Compound, Symmetry, Functional, Bulk modulus B [GPa]
Cs4AuI2Cl, P2/m, DFT-PBEsol, 11
Y2CoSi2, C2/m, DFT-PBEsol, 107
Ba2CaAs2, P21/c, r2SCAN+rVV10, 33
Zr2MnFe3, R-3m, DFT-r2SCAN, 133
Ba3TeO6, P2_1/c, DFT-r2SCAN, 89
Hf3Fe2Si3, Cmcm, DFT-r2SCAN, 159
TlZrPS5, P-1, r2SCAN+rVV10, 19
Ti3Ni3Ge2Si, P-62m, DFT-r2SCAN, 177